Within HSEsol, CoPtPd2 (Pmmm) (remark: another spin order may be lower) is found to have a net magnetic moment of 3.18 μB per formula unit.
Within PBE+U, tetragonal VCdTlF6 (P42nm) (remark: another spin order may be lower) is found to have a magnetic moment of 2.00 μB per formula unit.
tetragonal CrZr2B2 (P4/mbm) was studied in GGA-PBEsol (remark: not the ground state), where its magnetic moment equals 0.79 μB/formula unit.
Within r2SCAN+U, orthorhombic VAgCaO4 (Fdd2) is found to have a total spin moment of 0.00 μB per formula unit.
Within r2SCAN+U, CuMn3Cr2(PO4)6 (P1) is found to have a magnetic moment per formula unit of 4.00 μB.
Within r²SCAN, Sc2MgN (R-3m) is found to have a total magnetic moment per formula unit of 0.00 μB.
trigonal GeSiTe3 (P-31m) was studied in r2SCAN+rVV10, where its magnetic moment equals 0.00 μB per formula unit.
tetragonal AgEuSF (P4/nmm) was studied in r²SCAN (remark: another spin order may be lower), where its total magnetic moment equals 6.97 μB/formula unit.
tetragonal CuAuCo2 (P4/mmm) was studied in r²SCAN (remark: another spin order may be lower), where its net moment per formula unit equals 3.83 μB.
Within GGA-PBE, monoclinic SrRbPS4 (P21) is found to have a magnetic moment of 0.00 μB per formula unit.
orthorhombic WOs2Si (Pnma) was studied in GGA-PBE, where its total spin moment equals 0.00 μB per formula unit.
Within r²SCAN, GaGeO3 (Cc) is found to have a net moment of 0.00 μB/formula unit.
ScRuSn (I4/mmm) was studied in r²SCAN, where its magnetic moment per formula unit equals 0.00 μB.
Sr4Bi2Te (I-42d) was studied in optB86b-vdW, where its total magnetic moment equals 0.00 μB/formula unit.
tetragonal MnOF (P41212) was studied in r2SCAN+U, where its net magnetic moment per formula unit equals 4.00 μB.
Within r2SCAN+rVV10, triclinic Na2Si5B50O18 (P1) is found to have a net moment per formula unit of 0.00 μB.